Crystal & Space group & Functional & Remark & Result \\
\hline
Na2CdBi & Fm-3m & r²SCAN & - & total magnetic moment per formula unit 0.00 μB \\
Ta3Co8Ni & P4/mmm & r²SCAN & - & total spin moment per formula unit 4.46 μB \\
Ni2Pd4Cu3 & C2/m & r²SCAN & - & total spin moment 2.30 μB/formula unit \\
Sr4SnRuO8 & P4/mmm & r²SCAN & - & net magnetic moment 2.04 μB/formula unit \\
Fe2GeO5 & P-1 & r2SCAN+U & - & total magnetic moment 0.00 μB per formula unit \\
FeCoGa2 & P4/mmm & GGA-PBEsol & - & net magnetic moment 0.36 μB per formula unit \\
Pb2CdPuO6 & C2/m & r²SCAN & - & total magnetic moment 0.00 μB/formula unit \\
YGdCuO4 & Cmcm & r²SCAN & another spin order may be lower & total spin moment per formula unit 7.00 μB \\
RaLa2Fe2O7 & I4/mmm & r2SCAN+U & - & total magnetic moment per formula unit 0.00 μB \\
GdAu3 & Pmmn & r²SCAN & - & net magnetic moment 0.00 μB/formula unit \\
Co11Pt4Ge & I4/mmm & r²SCAN & - & magnetic moment 21.81 μB/formula unit \\
Li4Al2Ti5Nb4O25 & P1 & r²SCAN & - & net moment 0.00 μB/formula unit \\
CsAu & P63/mmc & r2SCAN+rVV10 & - & magnetic moment 0.00 μB/formula unit \\
BaCdTe2 & P21/c & r2SCAN+rVV10 & - & net moment 0.00 μB/formula unit \\
CrW2CN2 & Imm2 & GGA-PBEsol & not the ground state & magnetic moment per formula unit 2.46 μB \\
Ti2W3Si3 & P63/mcm & r²SCAN & - & total spin moment 0.00 μB per formula unit \\
NbVSi4 & P6422 & r²SCAN & - & net magnetisation 0.00 μB per formula unit \\
ThIrGe3 & Cmmm & r2SCAN+rVV10 & - & magnetic moment 0.00 μB per formula unit \\
DyMg & Pm-3m & r²SCAN & 4f moments left out & net magnetisation 0.00 μB per formula unit \\
Pd3Tl2Se2 & R-3m & r²SCAN & - & total magnetic moment 0.00 μB per formula unit \\
MgV6O15 & Cm & r2SCAN+U & - & net moment 2.00 μB/formula unit \\
MnCo5Ga6 & Cmmm & r²SCAN & another spin order may be lower & net magnetic moment per f.u. 6.56 μB \\
InWO4 & C2/m & r2SCAN+U & - & magnetic moment 0.00 μB/formula unit \\
CaY & R-3m & r2SCAN+rVV10 & the magnetic order is undecided & magnetic moment per formula unit 0.6 μB \\
FeNi6Cu & Fm-3m & r²SCAN & - & net magnetic moment 6.8 μB per formula unit \\
LiFe(PO4)(OH) (lithium iron phosphate hydroxide) & P-1 & r2SCAN+U & - & magnetic moment per formula unit 0.00 μB \\
Sc5Ni3 & Pnma & r²SCAN & - & magnetic moment per formula unit 0.00 μB \\
Cs2LiRuO4 & Cmc21 & r²SCAN & - & net magnetic moment 3.00 μB per formula unit \\
K2CdCoF6 & C2 & r²SCAN & another spin order may be lower & total spin moment 3.0 μB per formula unit \\
H3PO2 & P21 & optB86b-vdW & - & net magnetic moment 0.00 μB/formula unit \\
CdFeSn & P4/nmm & optB86b-vdW & - & magnetic moment 0.00 μB per formula unit \\
CsC8 & P6222 & r²SCAN & - & magnetic moment per formula unit 0.00 μB \\